Compound, Space group, Functional, Remark, Result
Pb₂Ni₃S₂, #166, r²SCAN, -, "conventional cell volume (hexagonal axes, Z = 3) 373.6 Å³; volume per atom 17.79 Å³"
SnPb₄Se₅, #139, GGA-PBEsol, -, conventional cell volume 559.5 Å³; number of atoms in the cell 20
ordered Hf₀.₅Ti₁.₅N, #38, GGA-PBEsol, -, conventional cell volume 153.6 Å³; number of atoms in the cell 12
YGd₃SrSi₃O₁₃, #173, r²SCAN, -, conventional cell volume (Z = 2) 536.8 Å³; volume per atom 12.78 Å³
2H delafossite cuprous aluminate, -, GGA-PBEsol, -, conventional cell volume 79.28 Å³; number of atoms in the cell 8
CaYRh2, Fm-3m, r²SCAN, -, conventional cell volume 313.6 Å³; number of atoms in the cell 16
ZrSc₂N₃, #71, GGA-PBEsol, -, conventional cell volume (12 atoms) 136.0 Å³; volume per atom 11.33 Å³
Cd₂Nb₅, #139, GGA-PBEsol, -, conventional cell volume 256.5 Å³; number of atoms in the cell 14
CaRuO5, Cc, r²SCAN, -, conventional cell volume 404.9 Å³; number of formula units Z 4; volume per atom 14.46 Å³
MoVFeO₇, #2, r2SCAN+U, -, conventional cell volume 287.6 Å³; number of atoms in the cell 20
InAg, #227, GGA-PBEsol, -, conventional cell volume (Z = 8) 325.2 Å³
In5P3As2, I-4m2, GGA-PBE, -, conventional cell volume (20 atoms) 553.8 Å³; volume per atom 27.69 Å³
bismuth niobate, #36, GGA-PBEsol, -, conventional cell volume (24 atoms) 328.5 Å³
LaFrO₂, #194, SCAN+rVV10, -, conventional cell volume (8 atoms) 171.2 Å³
Na₃GaO₄, #2, r²SCAN, -, conventional cell volume (16 atoms) 217.0 Å³; volume per atom 13.56 Å³
RhRu₃Sb₉Te₃, #146, r²SCAN, -, conventional cell volume (hexagonal axes) 1217 Å³; number of atoms in the cell 48
CrCoLiO₄, #74, HSE, -, conventional cell volume (Z = 4) 259.6 Å³
alpha-dicobalt silicide, -, optB86b-vdW, -, conventional cell volume (Z = 4) 125.5 Å³
NbTaO₅, #6, MACE-MPA-0 (machine-learned potential), doubtful, conventional cell volume 100.4 Å³; number of atoms in the cell 7
K3NaSr4Bi4, P-3m1, r²SCAN, -, conventional cell volume 436.0 Å³; number of formula units Z 1
Lu₃O₄I, #123, GGA-PBE, -, conventional cell volume (8 atoms) 140.2 Å³
Ga₂Ba₃Si₃, #63, r²SCAN, -, conventional cell volume (32 atoms) 887.4 Å³
Cr2Se2IBr, Pmmm, r2SCAN+rVV10, -, conventional cell volume 295.4 Å³; number of formula units Z 2; volume per atom 24.62 Å³
Zn₁₆AgGe₈Si₈As₃₁, #1, r2SCANh, -, conventional cell volume 1407 Å³; number of atoms in the cell 64
Al₅Ta, #8, GGA-PBEsol, -, conventional cell volume (Z = 2) 193.8 Å³
Pt₅La, #191, LAK, -, conventional cell volume 116.9 Å³; number of atoms in the cell 6
distrontium silicide, #62, GGA-PBEsol, -, conventional cell volume 385.0 Å³; number of formula units Z 4
RuNi, #123, GGA-PBE, -, conventional cell volume 24.78 Å³; number of atoms in the cell 2; volume per atom 12.39 Å³
Ta2NbN3, Amm2, SevenNet-0 (machine-learned potential), -, conventional cell volume (Z = 2) 132.1 Å³; volume per atom 11.01 Å³
C13H19F2NO5, P-1, r2SCAN+rVV10, -, conventional cell volume 713.6 Å³; number of formula units Z 2
RaS₂O₇, #2, r²SCAN, -, conventional cell volume 317.6 Å³; number of formula units Z 2
InNaTe₂, #140, HSEsol, -, conventional cell volume (16 atoms) 484.3 Å³; volume per atom 30.27 Å³